Simulation summary

We ran DD-PBE0 on MgCdO2 (R-3m) (-1% biaxial strain in the (0001) plane) and found that its calculated VBM–CBM gap is 3.29 eV.

We ran GW (G0W0@r2SCAN) on tetragonal LiNH2 and found that its calculated VBM–CBM gap is 6.62 eV.

We ran DFT-HSE06 on TlAsF6 (R-3) (-1.5% biaxial strain in the (11-20) plane) and found that its calculated VBM–CBM gap is 6.11 eV.

We ran DFT-r2SCAN on Ti8GaC4 (I4/m) and found that its calculated VBM–CBM gap is 0.00 eV.